Simulation summary

| crystal | space group | system | theory | remark | result |
|---|---|---|---|---|---|
| magnesium bromide | R-3m | - | r²SCAN+rVV10 shifted to the HSE06 gap | - | RI (long-wavelength limit) 1.84; electronic part of the relative permittivity (εel) 3.38; n at 589 nm 1.87; double refraction at long wavelengths 0.025; birefringence value (Δn) at λ = 589 nm 0.028; reciprocal dispersive power 38 |
| Mg2Pt2Ga3 | C2/m | - | r2SCAN | - | real part ε1 of the complex permittivity for 633 nm light -3.7; imaginary part of the relative permittivity at 633 nm 19 |
| intermetallic CaCuAl3 | I4mm | - | r2SCAN | - | average Bader volume of Ca 14.1 Å^3; average Bader volume of Cu 27.3 Å^3; average Bader volume of Al 17.7 Å^3 |
| molybdenum trifluoride | R-3c | - | r²SCAN+U and HSE06 | - | centre of the most intense infrared absorption band 478 1/cm; integrated IR intensity (strongest peak) 809 km/mol; summed IR intensity ΣI_IR 1429 km/mol; frequency of the highest polar LO mode 633 1/cm |
| Ba3InB9O18 | P63/m | - | r2SCAN | - | G-modulus 33.4 GPa; E-modulus 85.2 GPa; transverse contraction ratio 0.27; D_calc 4.12 g/cm³; K 54.0 GPa; AU 2.1 |
| hafnium niobium sulfide (Hf3NbS8) | R-3m | - | r²SCAN+rVV10 | - | absolute value of the spin moment μS at the Nb site (SOC included) 0.21 Bohr magnetons |
| amorphous P0.7Y0.3O1.6N0.4 on GaN | - | - | r²SCAN with hybrid band edges | a learned potential made the glass; this method failed a lab check: barrier for electrons | conduction band discontinuity (P0.7Y0.3O1.6N0.4 relative to GaN) 3.534 eV |
| calcium rhodium phosphide (Ca2Rh3P2) | C2/m | - | r2SCAN | metallic, and in good metals electrons carry most of the heat | B/G 2.07; longitudinal wave speed cL 4.73 km/s; transverse elastic wave velocity vt 2.56 km/s; average sound speed v_avg 2.86 km/s; ΘD 328 K; minimum phonon thermal conductivity 0.81 W/m-K |
| SrPo | Fm-3m | temperature: 300 | Boltzmann equation in r²SCAN | - | average κL (r2SCAN, 300 K) 6.29 W/m-K; κ_lat along the lowest-conductivity axis (T = 300 K, BTE, r²SCAN) 6.29 W/m-K; ratio of largest to smallest principal lattice thermal conductivity at 300 K from the phonon Boltzmann equation at the r²SCAN level 1.00; mean fractional phonon linewidth at T = 300 K from r²SCAN Boltzmann transport calculations 1.20 %; coherence fraction κC/(κP + κC) at 300 K from r2SCAN BTE calculations 1.00 % |
| Ag3NbSe2S2 | Cmm2 | Cr on Nb's site, in the growth that favours it most | r²SCAN+rVV10 with HSE06 band edges | further charges may be stable | formation energy (charge +1, Fermi level at VBM) 2.07 eV; formation energy (charge 0, Fermi level at VBM) 1.87 eV; formation energy (charge -1, Fermi level at VBM) 2.55 eV |
| MnFe(PO4)2 | Pmn2_1 | calculated at 300 K | r²SCAN+U | - | cubic force at classical thermal amplitudes (% of harmonic) 13; percentage share of four-phonon interactions in the scattering of heat-conducting phonons 10; percentage of κ_lat carried by phonon coherences 9 |
| CrSiO2 | P2/c | - | r²SCAN+U | - | average QTAIM charge of Cr 1.80 e; average QTAIM charge of Si 0.95 e; average QTAIM charge of O -1.38 e |
| EuPdAu4 | R3m | - | r2SCAN | - | net magnetization 1.15 μB per atom |
| ScHfNiCu | F-43m | - | r2SCAN | - | density of electronic states at εF 0.60 per eV per atom |
| strontium gallium arsenide (Sr5Ga2As6) | Pbam | - | r²SCAN+rVV10 | - | me* 0.31 m0 |
| NaAu3ZrSe2S2 | Cmm2 | - | PBEsol | - | min. optical phonon freq. at Γ (imag. as negative) 18.99 1/cm; photon energy at which the absorption coefficient reaches 10 μm⁻¹ 1.827 eV; optical reflectance for 589 nm light 32.33 %; n at 589 nm 3.420; 589 nm extinction coefficient 0.823; n at 193 nm 2.259 |
| intermetallic LaMgIn5 | P4/mmm | - | r2SCAN | - | 5p orbital population per In atom (occupied states) 2.0; In 5p-band center vs. EF (occupied states) -2.67 eV |
| rock salt lead(II) telluride | Fm-3m | F_Te center, growth conditions most conducive to defect formation | r²SCAN+rVV10 with HSE06 band edges | - | ΔHf (EF = E_VBM + Eg/2) 1.00 eV |
| KMgBiCl6 | P312 | - | PBEsol+D3 | - | volume per atom 28.1 Å^3/atom |
| yttrium palladium germanide (YPdGe3) | Cmmm | - | r2SCAN | - | real part ε1 of the complex permittivity for 633 nm light 1.1; imaginary part of the relative permittivity at 633 nm 19 |
| MgCoGe2O6 | P-1 | - | r²SCAN+U | - | upper limit of the phonon spectrum 891 1/cm; highest zone-centre LO frequency 880 1/cm; DOS-weighted average phonon frequency ωav 401 1/cm; Debye temperature ΘD based on the mean phonon frequency ⟨ω⟩ 769 K; largest frequency gap in the phonon band structure 74 1/cm; energy of zero-point lattice vibrations 74.6 meV atom⁻¹ |
| double perovskite tricalcium tungstate(111) surface | - | - | r2SCAN | - | γ_surf 1.20 J/m² |
| calcium manganese vanadium oxide (Ca2MnVO7) | Cm | - | r²SCAN+U | - | stiffness matrix element C44 46.3 GPa; stiffness matrix element C55 44.2 GPa; stiffness matrix element C66 31.0 GPa; stiffness matrix element C15 -5.4 GPa; stiffness matrix element C25 23.1 GPa; stiffness matrix element C35 6.0 GPa |
| calcium titanium tungsten oxide (Ca2TiWO6) | P2_1/c | - | r2SCAN | - | D_calc 5.87 g/cm³; energy relative to competing phases 84 meV atom⁻¹; E_coh per atom 6.40 eV atom⁻¹; total density of states (TDOS) at EF 0.26 per eV per atom |
| rutile germania | P4_2/mnm | (Sb_Ge–Va_O) defect complex | PBE0 | - | trap level Et − Ev (3+/+) 1.61 eV |
| 2H-tungsten diselenide | - | F_Se center | HSE06 | - | ZPL position for electron capture by a center of charge +1 0.78 eV; lattice reorganization energy λ (e⁻ capture, initial q = +1) 0.52 eV; avg. phonon energy (e⁻ capture at q = +1) 19 meV; HR factor S, lower limit (e⁻ capture, charge state +1) 27.2; classical nonradiative multiphonon (NMP) barrier for electron capture in charge state +1 0.03 eV |
| carbon | Fd-3m | Ag_C center | r²SCAN with HSE06 band edges | - | trap level Et − Ev (−/2−) 4.54 eV; trap depth Ec − Et (−/2−) 0.76 eV |
| Ti6N | P-31m | - | r2SCAN | - | compression modulus 140 GPa |
| ErNi2Al3 | P6/mmm | - | r2SCAN | - | Ni–Al nearest-neighbor distance 2.47 Å; Er–Ni nearest-neighbor distance 2.79 Å |
| bismuth telluride (Bi3Te4) | R-3m | ultrathin sheet, 1L | r²SCAN+D3(BJ) | - | cleaving energy 0.34 J/m² |
| W5Ag | Cmmm | - | HISS | - | DOS near EF (about ±0.2 eV) 0.497 states/eV per atom |
| intermetallic RuSn2 | I4/mcm | -1.6% equibiaxial strain in (100) | r²SCAN-L | - | calculated energy band gap 0.00 eV |